We ran r2SCAN shifted to the HSE06 gap on Rb3NpO4(OH)2·3H2O (C2/c, monoclinic) and found that its static refractive index n(0) is 1.65, its clamped-ion dielectric permittivity ε(∞) is 2.74, its 589 nm refractive index is 1.68, its birefringence in the long-wavelength limit is 0.144, its double refraction for 589 nm light is 0.155 and its Abbe no. is 38. When lithium tungsten bromide (Li2WBr6) (R-3, rhombohedral) is calculated with r2SCAN+U+rVV10 shifted to the HSE06 gap, the static refractive index n(0) is 2.18, the clamped-ion dielectric permittivity ε(∞) is 4.75, the 589 nm refractive index is 2.28, the birefringence in the long-wavelength limit is 0.013, the double refraction for 589 nm light is 0.135 and the direct absorption edge (α = 1 μm⁻¹) is 1.26 eV. When Ti3Sb2(PO4)6 (R3, rhombohedral) is calculated with r2SCAN shifted to the HSE06 gap, the static refractive index n(0) is 1.87, the clamped-ion dielectric permittivity ε(∞) is 3.48, the 589 nm refractive index is 1.92, the birefringence in the long-wavelength limit is 0.020, the double refraction for 589 nm light is 0.026 and the Abbe no. is 22. We ran r2SCAN shifted to the HSE06 gap on potassium iridium fluoride (K3IrF7) (Cm, monoclinic) and found that its static refractive index n(0) is 1.51, its clamped-ion dielectric permittivity ε(∞) is 2.28, its 589 nm refractive index is 1.54, its birefringence in the long-wavelength limit is 0.037, its double refraction for 589 nm light is 0.052 and its direct absorption edge (α = 1 μm⁻¹) is 2.30 eV. We ran r2SCAN+U shifted to the HSE06 gap on CuMg30NiO32 (P4/mmm) and found that its static refractive index n(0) is 1.66, its clamped-ion dielectric permittivity ε(∞) is 2.76, its 589 nm refractive index is 1.68, its birefringence in the long-wavelength limit is 0.010, its double refraction for 589 nm light is 0.012 and its Abbe no. is 70. We ran r2SCAN shifted to the HSE06 gap on cesium cerium palladium fluoride (Cs2CePd3F12) (R-3m, rhombohedral) and found that its static refractive index n(0) is 1.68, its clamped-ion dielectric permittivity ε(∞) is 2.84, its 589 nm refractive index is 1.74, its birefringence in the long-wavelength limit is 0.182, its double refraction for 589 nm light is 0.231 and its Abbe no. is 14. We ran r2SCAN shifted to the HSE06 gap on barium bismuth vanadium oxide (Ba2BiVO6) (Cmc2_1, orthorhombic) and found that its static refractive index n(0) is 1.96, its clamped-ion dielectric permittivity ε(∞) is 3.83, its 589 nm refractive index is 2.01, its birefringence in the long-wavelength limit is 0.114, its double refraction for 589 nm light is 0.128 and its Abbe no. is 26. When Li2SrUTe4 (P2/m) is calculated with r2SCAN+rVV10 shifted to the HSE06 gap, the static refractive index n(0) is 2.60, the clamped-ion dielectric permittivity ε(∞) is 6.78, the 589 nm refractive index is 2.99, the birefringence in the long-wavelength limit is 0.168, the double refraction for 589 nm light is 0.287 and the direct absorption edge (α = 1 μm⁻¹) is 2.01 eV. We ran r2SCAN shifted to the HSE06 gap on NaAlCr2O8 (C2/m) and found that its static refractive index n(0) is 2.05, its clamped-ion dielectric permittivity ε(∞) is 4.22, its 589 nm refractive index is 2.15, its birefringence in the long-wavelength limit is 0.063, its double refraction for 589 nm light is 0.070 and its Abbe no. is 15. We ran r2SCAN+rVV10 shifted to the HSE06 gap on C7H11NO5 (P-1, triclinic) and found that its static refractive index n(0) is 1.70, its clamped-ion dielectric permittivity ε(∞) is 2.89, its 589 nm refractive index is 1.74, its birefringence in the long-wavelength limit is 0.283, its double refraction for 589 nm light is 0.317 and its Abbe no. is 21. We ran r2SCAN+rVV10 shifted to the HSE06 gap on AgF2 (Pbcn) and found that its static refractive index n(0) is 2.19, its clamped-ion dielectric permittivity ε(∞) is 4.79, its 589 nm refractive index is 2.53, its birefringence in the long-wavelength limit is 0.748, its double refraction for 589 nm light is 1.181 and its direct absorption edge (α = 1 μm⁻¹) is 2.61 eV. When rubidium bismuth zinc fluoride (RbBiZnF6) (P-31c, trigonal) is calculated with r2SCAN shifted to the HSE06 gap + SOC, the static refractive index n(0) is 1.54, the clamped-ion dielectric permittivity ε(∞) is 2.37, the 589 nm refractive index is 1.56, the birefringence in the long-wavelength limit is 0.046, the double refraction for 589 nm light is 0.049 and the Abbe no. is 35. When Ba3Ta2S8 (P2/m) is calculated with r2SCAN+rVV10 shifted to the HSE06 gap, the static refractive index n(0) is 2.76, the clamped-ion dielectric permittivity ε(∞) is 7.62, the 589 nm refractive index is 3.33, the birefringence in the long-wavelength limit is 0.036, the double refraction for 589 nm light is 0.095 and the direct absorption edge (α = 1 μm⁻¹) is 1.71 eV. When praseodymium zinc arsenide (PrZn3As3) (P6_3/mmc, hexagonal) is calculated with r2SCAN shifted to the HSE06 gap, the static refractive index n(0) is 3.64, the clamped-ion dielectric permittivity ε(∞) is 13.2, the 589 nm refractive index is 4.70, the birefringence in the long-wavelength limit is 0.055, the double refraction for 589 nm light is 0.426 and the direct absorption edge (α = 1 μm⁻¹) is 1.57 eV. We ran r2SCAN+rVV10 shifted to the HSE06 gap on Rb4I2BrCl (P2/m, monoclinic) and found that its static refractive index n(0) is 1.65, its clamped-ion dielectric permittivity ε(∞) is 2.72, its 589 nm refractive index is 1.68, its birefringence in the long-wavelength limit is 0.005, its double refraction for 589 nm light is 0.006 and its Abbe no. is 32. We ran r2SCAN shifted to the HSE06 gap on Pb2MgTeO8 (Cmmm, orthorhombic) and found that its static refractive index n(0) is 2.17, its clamped-ion dielectric permittivity ε(∞) is 4.70, its 589 nm refractive index is 2.40, its birefringence in the long-wavelength limit is 0.091, its double refraction for 589 nm light is 0.201 and its direct absorption edge (α = 1 μm⁻¹) is 2.03 eV. When C12H2F8N2S4 (P2_1/c, monoclinic) is calculated with r2SCAN+rVV10 shifted to the HSE06 gap, the static refractive index n(0) is 1.89, the clamped-ion dielectric permittivity ε(∞) is 3.57, the 589 nm refractive index is 1.96, the birefringence in the long-wavelength limit is 0.204, the double refraction for 589 nm light is 0.251 and the Abbe no. is 16. We ran r2SCAN shifted to the HSE06 gap on barium lead mercury fluoride (BaPb2HgF8) (Pmmm, orthorhombic) and found that its static refractive index n(0) is 1.73, its clamped-ion dielectric permittivity ε(∞) is 2.98, its 589 nm refractive index is 1.76, its birefringence in the long-wavelength limit is 0.011, its double refraction for 589 nm light is 0.013 and its Abbe no. is 35. We ran r2SCAN shifted to the HSE06 gap on actinium molybdenum oxide (Ac6MoO12) (R-3, rhombohedral) and found that its static refractive index n(0) is 2.07, its clamped-ion dielectric permittivity ε(∞) is 4.29, its 589 nm refractive index is 2.14, its birefringence in the long-wavelength limit is 0.046, its double refraction for 589 nm light is 0.054 and its Abbe no. is 20. We ran r2SCAN+rVV10 shifted to the HSE06 gap on RbHg2BSe4 (I222, orthorhombic) and found that its static refractive index n(0) is 2.62, its clamped-ion dielectric permittivity ε(∞) is 6.88, its 589 nm refractive index is 2.93, its birefringence in the long-wavelength limit is 0.536, its double refraction for 589 nm light is 0.811 and its direct absorption edge (α = 1 μm⁻¹) is 1.83 eV. We ran r2SCAN shifted to the HSE06 gap on NaHoSiO4 (Pnma, orthorhombic) and found that its static refractive index n(0) is 1.67, its clamped-ion dielectric permittivity ε(∞) is 2.78, its 589 nm refractive index is 1.68, its birefringence in the long-wavelength limit is 0.029, its double refraction for 589 nm light is 0.031 and its Abbe no. is 62. We ran r2SCAN shifted to the HSE06 gap on NaBe2AsH2 (P2_1/m, monoclinic) and found that its static refractive index n(0) is 2.21, its clamped-ion dielectric permittivity ε(∞) is 4.89, its 589 nm refractive index is 2.33, its birefringence in the long-wavelength limit is 0.162, its double refraction for 589 nm light is 0.203 and its Abbe no. is 15. When strontium calcium molybdenum oxide (SrCaMo2O8) (I-4m2, tetragonal) is calculated with r2SCAN shifted to the HSE06 gap, the static refractive index n(0) is 1.90, the clamped-ion dielectric permittivity ε(∞) is 3.60, the 589 nm refractive index is 1.94, the birefringence in the long-wavelength limit is 0.104, the double refraction for 589 nm light is 0.112 and the Abbe no. is 33. We ran r2SCAN+U shifted to the HSE06 gap on iron aluminum oxide (FeAlO3) (Pnma, orthorhombic) and found that its static refractive index n(0) is 2.12, its clamped-ion dielectric permittivity ε(∞) is 4.49, its 589 nm refractive index is 2.20, its birefringence in the long-wavelength limit is 0.084, its double refraction for 589 nm light is 0.098 and its Abbe no. is 17.